First-principles data

When copper aluminum chromium sulfide (CuAlCr<sub>4</sub>S<sub>8</sub>) (#216) is calculated with DFT-r2SCAN, the shear modulus μ is 48 GPa and the Young's modulus (Y) is 123 GPa.
We ran DFT-r2SCAN on the Ca-Co-Ga compound CaCoGa<sub>3</sub> (#12) and found that its shear modulus μ is 44.2 GPa, its Young's modulus (Y) is 112 GPa, its Poisson ratio (ν) is 0.27, its theoretical density is 5.83 g/cm3, its bulk modulus is 80.4 GPa and its universal anisotropy index A^U is 0.18.
We ran DFT-r2SCAN on barium tungsten oxide (Ba<sub>3</sub>WO<sub>6</sub>) (#12) and found that its shear modulus μ is 24.8 GPa, its Young's modulus (Y) is 68.8 GPa, its Poisson ratio (ν) is 0.39, its theoretical density is 6.78 g/cm3, its bulk modulus is 99.7 GPa and its universal anisotropy index A^U is 6.8.
We ran DFT-r2SCAN on the Ni-Rh-Pd-Pt compound NiRhPdPt (#119) and found that its shear modulus μ is 94.0 GPa, its Young's modulus (Y) is 247 GPa, its Poisson ratio (ν) is 0.31, its theoretical density is 13.9 g/cm3, its bulk modulus is 222 GPa and its universal anisotropy index A^U is 0.82.